## TiTa4W5 (P4/mmm, tetragonal)
r²SCAN results
E_hull: 55 meV/atom
cohesive energy per atom: 7.68 eV per atom
D(EF): 0.94 per eV per atom
Sommerfeld parameter γ from the bare DOS at EF: 22.2 mJ/(mol K²)
density ρ: 16.88 g/cm³
formation energy E_f calculated with spin–orbit coupling (SOC): -0.042 eV per atom

## SnGe2N4 (R-3m, rhombohedral)
a learned potential, harmonic, at constant volume, without any electrons' part, on a structure that the potential relaxed and DFT didn't results
MLIP harmonic CV(298 K): 117.6 J/(mol K)